First-principles data

Q: What does DFT-r2SCAN give for Sr3Ni4Ga2 (C2/m)?
A: The unscreened Drude plasma frequency ħω_p is 3.48 eV, the minimum Drude plasma frequency over polarization directions is 1.71 eV, the lowest bulk plasmon energy is 11.43 eV, the −ε1/ε2 at 633 nm is 0.29, the solar absorptance αs (opaque) is 41 % and the visible light transmission (VLT) through a 10 nm film is 36 %.

Q: What does DFT-r2SCAN give for ordered Ba0.5Sr0.5Mg0.5Zn0.5 (P4mm, no. 99)?
A: The unscreened Drude plasma frequency ħω_p is 3.51 eV, the minimum Drude plasma frequency over polarization directions is 2.69 eV, the lowest bulk plasmon energy is 8.52 eV, the −ε1/ε2 at 633 nm is 0.36, the solar absorptance αs (opaque) is 36 % and the visible light transmission (VLT) through a 10 nm film is 36 %.

Task: estimate the r²SCAN+rVV10 result for La6CP2S3 (C2/m, no. 12).
Answer: unscreened Drude plasma frequency ħω_p 3.54 eV, minimum Drude plasma frequency over polarization directions 3.37 eV, lowest bulk plasmon energy 11.64 eV, solar absorptance αs (opaque) 67 %, visible light transmission (VLT) through a 10 nm film 66 % and energy width ΔE of the hyperbolic window 0.00 eV

Task: estimate the DFT-r2SCAN result for ZrRuGa2 (P21/m, no. 11).
Answer: unscreened Drude plasma frequency ħω_p 3.65 eV, minimum Drude plasma frequency over polarization directions 2.55 eV, lowest bulk plasmon energy 17.81 eV, solar absorptance αs (opaque) 45 %, visible light transmission (VLT) through a 10 nm film 23 % and energy width ΔE of the hyperbolic window 0.00 eV

Task: estimate the DFT-r2SCAN result for Pd5Ga (Cmmm, no. 65).
Answer: unscreened Drude plasma frequency ħω_p 4.91 eV, minimum Drude plasma frequency over polarization directions 4.13 eV, −ε1/ε2 at 633 nm 0.66, solar absorptance αs (opaque) 31 %, visible light transmission (VLT) through a 10 nm film 26 % and energy width ΔE of the hyperbolic window 0.00 eV

Q: What does DFT-r2SCAN give for CrMnFe2 (F-43m, no. 216)?
A: The unscreened Drude plasma frequency ħω_p is 3.53 eV, the lowest bulk plasmon energy is 14.72 eV, the −ε1/ε2 at 633 nm is 0.16, the solar absorptance αs (opaque) is 39 %, the visible light transmission (VLT) through a 10 nm film is 19 % and the mean imaginary dielectric constant ε₂ due to interband transitions at wavelengths of 800 to 2500 nm is 42.

Task: estimate the DFT-r2SCAN result for Ca5Ag2Ge (I4/mcm, no. 140).
Answer: unscreened Drude plasma frequency ħω_p 1.97 eV, lowest bulk plasmon energy 10.55 eV, −ε1/ε2 at 633 nm 0.47, solar absorptance αs (opaque) 41 %, visible light transmission (VLT) through a 10 nm film 39 % and energy width ΔE of the hyperbolic window 0.00 eV

Task: estimate the DFT-r2SCAN result for TiV2AuN (P4/mmm, no. 123).
Answer: unscreened Drude plasma frequency ħω_p 3.03 eV, lowest bulk plasmon energy 11.80 eV, solar absorptance αs (opaque) 45 %, visible light transmission (VLT) through a 10 nm film 18 % and mean imaginary dielectric constant ε₂ due to interband transitions at wavelengths of 800 to 2500 nm 27